Simulation summary

Within DFT-r2SCAN, MnCoZn2 [P4/mmm] (remark: another spin order may be lower) is found to have a magnetic moment per formula unit of 5.07 μB.

zinc-blende InP [F-43m] was studied in r²SCAN+rVV10, where its total magnetization per formula unit equals 0.00 Bohr magnetons.

AgZn2InTe4 [I-42m] was studied in DFT-r2SCAN, where its magnetic moment equals 0.00 μB/formula unit.

Within HSE06+D3, CaMgP2Se6 [R3] is found to have a magnetic moment of 0.00 μB per formula unit.

Within DFT-r2SCAN, stannite Cu2ZnSiTe4 is found to have a net moment of 0.00 μB/formula unit.

Mn2AlB2 MAB phase [Cmmm] was studied in DFT-r2SCAN (remark: other calculations of this phase find no net moment), where its total spin moment equals 0.90 μB per formula unit.

CuMn2O3 [Cm] was studied in r²SCAN+U, where its net magnetic moment equals 0.00 μB/formula unit.

Ca5Pb3 [P63/mcm] was studied in r²SCAN+rVV10, where its net moment equals 0.00 μB/formula unit.

CaIrSb [Pnma] was studied in DFT-r2SCAN, where its total spin moment equals 0.00 μB per formula unit.

CoPb [Pm-3m] was studied in DFT-r2SCAN (remark: another spin order may be lower), where its total magnetic moment per formula unit equals 1.20 μB.

ThCu3 [P63/mmc] was studied in DFT-r2SCAN, where its magnetic moment equals 0.00 μB per formula unit.

Within DFT-r2SCAN, MnCoB [Fmmm] is found to have a net magnetic moment of 1.88 μB per formula unit.

TaCo4Au [F-43m] was studied in TM (remark: doubtful), where its total spin moment equals 4.39 μB per formula unit.

Within AM05, ZrTi2TaVN5 [Imm2] is found to have a total spin moment of 0.00 μB per formula unit.

tephroite (manganese orthosilicate) was studied in SCAN (remark: in its own antiferromagnetic order), where its magnetic moment equals 0.00 μB/formula unit.

NiCrS2Cl [Pnma] was studied in DFT-r2SCAN, where its magnetic moment equals 1.0 μB per formula unit.